Within PBEsol, MnCu3Zn4 (space group #123) (+1.5% biaxial strain in (100), no Poisson relaxation) is found to have a DOS within ~0.2 eV of E_F of 0.357 states/eV per atom, a degree of spin polarisation around E_F of -20.11 %, a largest on-site spin moment of 2.735 Bohr magnetons, an E_strain of 4.711 meV/atom and an average in-plane stress (σ_xx + σ_yy)/2 (tensile > 0) of 4.151 GPa.

HfTa2Mn3 (space group #123) was studied in r2SCAN, where its DOS within ~0.2 eV of E_F equals 0.539 states/eV per atom, its degree of spin polarisation around E_F equals -47.98 % and its largest on-site spin moment equals 0.280 Bohr magnetons.

Within rev-vdW-DF2, CuTe (space group #129) is found to have a DOS within ~0.2 eV of E_F of 0.569 states/eV per atom and a mean Fermi velocity ⟨v_F⟩ of 5.438 10⁵ m/s.

Within r²SCAN-L, ordered In0.75Ga0.25As0.5Sb0.5 (space group #12) is found to have a DOS within ~0.2 eV of E_F of 0.459 states/eV per atom.

CaMg2Cu3 (space group #123) was studied in r2SCAN, where its DOS within ~0.2 eV of E_F equals 0.386 states/eV per atom.

Within HSE06, Ru2CoAl4 (space group #123) is found to have a DOS within ~0.2 eV of E_F of 0.213 states/eV per atom, a Hill shear modulus of 93.88 GPa, a Young's modulus (Voigt–Reuss–Hill average) of 238.9 GPa, an elastic stiffness coefficient c11 of 317.0 GPa, an elastic stiffness coefficient c12 of 101.0 GPa and an elastic stiffness coefficient c13 of 105.8 GPa.

Cu6InSn (space group #225) was studied in rev-vdW-DF2, where its DOS within ~0.2 eV of E_F equals 0.284 states/eV per atom.

Sc3RuAg2 (space group P4/mmm) (+2% uniaxial strain along [001]) was studied in HSEsol, where its DOS within ~0.2 eV of E_F equals 0.512 states/eV per atom, its E_strain equals 2.320 meV/atom and its uniaxial stress (tension positive) equals 2.183 GPa.

Hf4InC2Sb (space group #187) (pressurized to 2.5 GPa) was studied in HSE06 (remark: doubtful: the average over energy may be far from the value at the Fermi level itself, and can even change the other way), where its DOS within ~0.2 eV of E_F equals 0.248 states/eV per atom.

Within PBEsol, ordered Mg0.75Cd0.25 (space group #225) (in the unit cell of Mg3Nd) is found to have a DOS within ~0.2 eV of E_F of 0.428 states/eV per atom and a mean Fermi velocity ⟨v_F⟩ of 12.59 10⁵ m/s.

Within HISS, Cr3Si-type V3Pt (-1.5% axial strain in the [110] direction) is found to have a DOS within ~0.2 eV of E_F of 0.804 states/eV per atom, an E_strain of 2.512 meV/atom and a uniaxial stress (tension positive) of -4.229 GPa.

Within r2SCAN, rock-salt ScSe (space group Fm-3m) (-1.5% biaxial strain in the (111) plane) is found to have a DOS within ~0.2 eV of E_F of 0.595 states/eV per atom, a mean Fermi velocity ⟨v_F⟩ of 6.587 10⁵ m/s, an E_strain of 3.498 meV/atom and an average in-plane stress (σ_xx + σ_yy)/2 (tensile > 0) of -1.713 GPa.